{"compound": "Mo₂GaLiO₈", "space_group": "P1̄, triclinic", "system": "conduction-band electrons", "method": "r2SCAN+SOC", "remark": "The electrons are so heavy that they may hop rather than move in bands, which the calculation assumes", "Seebeck coefficient S at T = 300 K and doping concentration 1e+18 cm⁻³ [μV/K]": -745, "Seebeck coefficient S at T = 300 K and doping concentration 1e+19 cm⁻³ [μV/K]": -546, "Seebeck coefficient S at T = 300 K and doping concentration 1e+20 cm⁻³ [μV/K]": -348, "Seebeck coefficient S at T = 300 K and doping concentration 1e+21 cm⁻³ [μV/K]": -152}
{"compound": "PtBaF₆", "space_group": "R3̄m, rhombohedral", "system": "conduction-band electrons", "method": "HSE06+SOC", "Seebeck coefficient S at T = 300 K and doping concentration 1e+18 cm⁻³ [μV/K]": -699, "Seebeck coefficient S at T = 300 K and doping concentration 1e+19 cm⁻³ [μV/K]": -503, "Seebeck coefficient S at T = 300 K and doping concentration 1e+20 cm⁻³ [μV/K]": -322, "Seebeck coefficient S at T = 300 K and doping concentration 1e+21 cm⁻³ [μV/K]": -185}
{"compound": "AgZn2GaS4", "space_group": "I-42m", "system": "electrons", "method": "r2SCAN+SOC", "Seebeck coefficient S at T = 300 K and doping concentration 1e+18 cm⁻³ [μV/K]": -283, "Seebeck coefficient S at T = 300 K and doping concentration 1e+19 cm⁻³ [μV/K]": -114, "Seebeck coefficient S at T = 300 K and doping concentration 1e+20 cm⁻³ [μV/K]": -30}
{"compound": "BaCuTeF", "space_group": "P4/nmm", "system": "holes", "method": "HSE06+SOC", "Seebeck coefficient S at T = 300 K and doping concentration 1e+18 cm⁻³ [μV/K]": 484, "Seebeck coefficient S at T = 300 K and doping concentration 1e+19 cm⁻³ [μV/K]": 286, "Seebeck coefficient S at T = 300 K and doping concentration 1e+20 cm⁻³ [μV/K]": 102, "Seebeck coefficient S at T = 300 K and doping concentration 1e+21 cm⁻³ [μV/K]": 38}
{"compound": "AlMgLa₃SrO₈", "space_group": "Amm2, orthorhombic", "system": "conduction-band electrons", "method": "r2SCAN+SOC", "Seebeck coefficient S at T = 300 K and doping concentration 1e+18 cm⁻³ [μV/K]": -430, "Seebeck coefficient S at T = 300 K and doping concentration 1e+19 cm⁻³ [μV/K]": -237, "Seebeck coefficient S at T = 300 K and doping concentration 1e+20 cm⁻³ [μV/K]": -82}
{"compound": "TeSe₃O", "space_group": "P1, triclinic", "system": "conduction-band electrons", "method": "r2SCAN+SOC", "Seebeck coefficient S at T = 300 K and doping concentration 1e+18 cm⁻³ [μV/K]": -644, "Seebeck coefficient S at T = 300 K and doping concentration 1e+19 cm⁻³ [μV/K]": -446, "Seebeck coefficient S at T = 300 K and doping concentration 1e+20 cm⁻³ [μV/K]": -253, "Seebeck coefficient S at T = 300 K and doping concentration 1e+21 cm⁻³ [μV/K]": -86}
{"compound": "InLiP₂O₇", "space_group": "P2₁, monoclinic", "system": "positive charge carriers (holes)", "method": "HSE06+SOC", "remark": "The holes are so heavy that they may hop rather than move in bands, which the calculation assumes", "Seebeck coefficient S at T = 300 K and doping concentration 1e+18 cm⁻³ [μV/K]": 768, "Seebeck coefficient S at T = 300 K and doping concentration 1e+19 cm⁻³ [μV/K]": 570, "Seebeck coefficient S at T = 300 K and doping concentration 1e+20 cm⁻³ [μV/K]": 372, "Seebeck coefficient S at T = 300 K and doping concentration 1e+21 cm⁻³ [μV/K]": 173}
{"compound": "NaHF₂", "space_group": "R3̄m, rhombohedral", "system": "conduction-band electrons", "method": "HSE06+SOC", "Seebeck coefficient S at T = 300 K and doping concentration 1e+18 cm⁻³ [μV/K]": -433, "Seebeck coefficient S at T = 300 K and doping concentration 1e+19 cm⁻³ [μV/K]": -240, "Seebeck coefficient S at T = 300 K and doping concentration 1e+20 cm⁻³ [μV/K]": -83}
{"compound": "HfAg₃F₇", "space_group": "Cm, monoclinic", "system": "conduction-band electrons", "method": "r2SCAN+SOC", "Seebeck coefficient S at T = 300 K and doping concentration 1e+18 cm⁻³ [μV/K]": -441, "Seebeck coefficient S at T = 300 K and doping concentration 1e+19 cm⁻³ [μV/K]": -247, "Seebeck coefficient S at T = 300 K and doping concentration 1e+20 cm⁻³ [μV/K]": -88, "Seebeck coefficient S at T = 300 K and doping concentration 1e+21 cm⁻³ [μV/K]": -21}
{"compound": "AgAsF6", "space_group": "R-3", "system": "holes", "method": "HSE06+SOC", "remark": "The holes are so heavy that they may hop rather than move in bands, which the calculation assumes", "Seebeck coefficient S at T = 300 K and doping concentration 1e+18 cm⁻³ [μV/K]": 883, "Seebeck coefficient S at T = 300 K and doping concentration 1e+19 cm⁻³ [μV/K]": 685, "Seebeck coefficient S at T = 300 K and doping concentration 1e+20 cm⁻³ [μV/K]": 486, "Seebeck coefficient S at T = 300 K and doping concentration 1e+21 cm⁻³ [μV/K]": 286}
{"compound": "Li₈N₂Te", "space_group": "I4₁md, tetragonal", "system": "positive charge carriers (holes)", "method": "HSE06+SOC", "Seebeck coefficient S at T = 300 K and doping concentration 1e+18 cm⁻³ [μV/K]": 573, "Seebeck coefficient S at T = 300 K and doping concentration 1e+19 cm⁻³ [μV/K]": 377, "Seebeck coefficient S at T = 300 K and doping concentration 1e+20 cm⁻³ [μV/K]": 197, "Seebeck coefficient S at T = 300 K and doping concentration 1e+21 cm⁻³ [μV/K]": 62}
{"compound": "Rb2O2", "space_group": "Immm", "system": "electrons", "method": "r2SCAN+SOC", "Seebeck coefficient S at T = 300 K and doping concentration 1e+18 cm⁻³ [μV/K]": -508, "Seebeck coefficient S at T = 300 K and doping concentration 1e+19 cm⁻³ [μV/K]": -312, "Seebeck coefficient S at T = 300 K and doping concentration 1e+20 cm⁻³ [μV/K]": -135, "Seebeck coefficient S at T = 300 K and doping concentration 1e+21 cm⁻³ [μV/K]": -32}
{"compound": "BiSbTe3", "space_group": "P2/m", "system": "electrons", "method": "r2SCAN+SOC", "remark": "The undoped crystal's own electrons and holes change the coefficient by 10 μV/K or more up to 10¹⁹ per cm³ at 300 K, up to 10¹⁹ at 600 K and up to 10²⁰ at 900 K, and the second set's often at heavier doping and lower temperature too. Those values, of which some even have their sign reversed, hang on the gap, and on giving electrons and holes the same relaxation time. r2SCAN usually makes a gap too narrow. HSE06 gives these bands a gap of 0.12 eV", "Seebeck coefficient S at T = 300 K and doping concentration 1e+19 cm⁻³ [μV/K]": -190, "Seebeck coefficient S at T = 300 K and doping concentration 1e+20 cm⁻³ [μV/K]": -56}
{"compound": "Ta₂Ca₃O₈", "space_group": "C2/c, monoclinic", "system": "positive charge carriers (holes)", "method": "r2SCAN+SOC", "Seebeck coefficient S at T = 300 K and doping concentration 1e+18 cm⁻³ [μV/K]": 732, "Seebeck coefficient S at T = 300 K and doping concentration 1e+19 cm⁻³ [μV/K]": 534, "Seebeck coefficient S at T = 300 K and doping concentration 1e+20 cm⁻³ [μV/K]": 335, "Seebeck coefficient S at T = 300 K and doping concentration 1e+21 cm⁻³ [μV/K]": 130}
{"compound": "AgP₃S₆", "space_group": "P2/c, monoclinic", "system": "conduction-band electrons", "method": "HSE06+SOC", "Seebeck coefficient S at T = 300 K and doping concentration 1e+18 cm⁻³ [μV/K]": -599, "Seebeck coefficient S at T = 300 K and doping concentration 1e+19 cm⁻³ [μV/K]": -402, "Seebeck coefficient S at T = 300 K and doping concentration 1e+20 cm⁻³ [μV/K]": -210, "Seebeck coefficient S at T = 300 K and doping concentration 1e+21 cm⁻³ [μV/K]": -63}
{"compound": "Pd₃SrO₄", "space_group": "Pm3̄n, cubic", "system": "positive charge carriers (holes)", "method": "r2SCAN+SOC", "remark": "The undoped crystal's own electrons and holes change the coefficient by 10 μV/K or more up to 10²⁰ per cm³ at 300 K, up to 10²¹ at 600 K and up to 10²¹ at 900 K, and the second set's often at heavier doping and lower temperature too. Those values, of which some even have their sign reversed, hang on the overlap, and on giving electrons and holes the same relaxation time. r2SCAN can close a real gap", "Seebeck coefficient S at T = 300 K and doping concentration 1e+18 cm⁻³ [μV/K]": -11, "Seebeck coefficient S at T = 300 K and doping concentration 1e+19 cm⁻³ [μV/K]": -9, "Seebeck coefficient S at T = 300 K and doping concentration 1e+20 cm⁻³ [μV/K]": 18, "Seebeck coefficient S at T = 300 K and doping concentration 1e+21 cm⁻³ [μV/K]": 72}